Simulation summary

Y3PTe2 [P-3m1, No. 164] by r2SCAN+rVV10 → nearest neighbours (Y–P) 2.80 Å, nearest neighbours (Y–Te) 3.05 Å
Mn3YSr2O8 [P4/mmm, No. 123] by r2SCAN+U → electrons per atom (filled shells, Y 4d) 1.2, band centre from the Fermi level (filled shells, Y 4d) -4.75 eV, electrons per atom (filled shells, Mn 3d) 5.0, band centre from the Fermi level (filled shells, Mn 3d) -4.31 eV, electrons per atom (filled shells, O 2p) 5.1, band centre from the Fermi level (filled shells, O 2p) -3.85 eV
Pd3ZrMg2 [P-3m1, No. 164] by DFT-r2SCAN (remark: metallic, and in good metals electrons carry most of the heat) → longitudinal sound speed 4.60 km/s, transverse sound speed 2.04 km/s, mean sound speed 2.31 km/s, Debye temperature 268 K, minimum lattice thermal conductivity 0.73 W/(m K)
Cu2HfTe2Se [C2/m] by DFT-r2SCAN → electrons per atom (filled shells, Te 5p) 4.5, band centre from the valence band top (filled shells, Te 5p) -3.06 eV, electrons per atom (filled shells, Se 4p) 4.7, band centre from the valence band top (filled shells, Se 4p) -4.18 eV
Ga2CuAsSe2 [Cmc21, No. 36] by DFT-r2SCAN → energy of formation -0.4 eV/atom
Li4MnIrO6 [C2] by r2SCAN+U → mean electron mass 6.50 m_e
C2/c Ta2O5(110) on I-42d MgGeAs2(101) by r2SCAN+rVV10 with HSE06 band edges → valence offset (film less substrate) -3.48 eV, conduction offset (film less substrate) -0.31 eV
Al2AgCu [Cmcm, No. 63] by DFT-r2SCAN → elastic constant (C44) 17.9 GPa, elastic constant (C55) 47.8 GPa, elastic constant (C66) 12.6 GPa